Task: estimate the SCAN result for Ca2LaInSe2S2 (space group P2/m).
Answer: unit cell volume 215.9 Å³, number of atoms in the cell 8 and volume per atom 26.99 Å³